First-principles data

Task: estimate the r2SCAN+rVV10 result for the (001) surface of UH12C8O6 (space group P-1) (ending in half a plane of U over O).
Answer: surface energy 0.93 J/m2

Task: estimate the r²SCAN result for the (0001) face of MgRhBi2 (space group No. 164).
Answer: surface energy 0.77 J/m2

Task: estimate the LDA result for the (311) face of fcc Ag (t_film = 9.8 Å) (remark: doubtful: it includes the strain energy of another functional's geometry).
Answer: surface energy 1.33 J/m2
When Ag (Fm-3m) is measured, the mean surface energy is 1.14 J/m².

Q: What does r²SCAN give for the (112) face of GdAu3O6 (space group No. 88) (remark: may be polar)?
A: The surface energy is 1.24 J/m2.